Calculated properties

r2SCAN+rVV10 gives C14H9Cl2NO (P21) an average C Bader charge of 0.17 e, an average H Bader charge of 0.08 e, an average O Bader charge of -1.23 e, an average N Bader charge of -1.33 e and an average Cl Bader charge of -0.22 e.
r2SCAN+rVV10 gives Cl6 Cs2 Hg1 Sn1 (Fm-3m) an average Cs Bader charge of 0.89 e, an average Hg Bader charge of 0.90 e, an average Sn Bader charge of 1.39 e and an average Cl Bader charge of -0.68 e.
r2SCAN predicts that Ag4 Sc2 Si4 Y1 (Immm) has an average Y Bader charge of 1.70 e, an average Sc Bader charge of 1.58 e, an average Ag Bader charge of -0.53 e and an average Si Bader charge of -0.68 e.
r2SCAN predicts that Pd6InSb2 (P-62m) has an average Pd Bader charge of -0.28 e, an average In Bader charge of 0.66 e and an average Sb Bader charge of 0.51 e.
r2SCAN gives O12 S3 Zn1 Zr1 (R3c) an average Zn Bader charge of 1.56 e, an average Zr Bader charge of 2.82 e, an average S Bader charge of 4.15 e and an average O Bader charge of -1.40 e.
r2SCAN+rVV10 predicts that Bi1 La3 Te2 (Immm) has an average La Bader charge of 1.52 e, an average Bi Bader charge of -1.65 e and an average Te Bader charge of -1.45 e.
r2SCAN+U gives Co2Sc2O7 (I41/a) an average Co Bader charge of 1.72 e, an average Sc Bader charge of 2.14 e and an average O Bader charge of -1.10 e.
r2SCAN gives Cr1 Ti1 W6 (P4/mmm) an average Ti Bader charge of 1.26 e, an average W Bader charge of -0.28 e and an average Cr Bader charge of 0.39 e.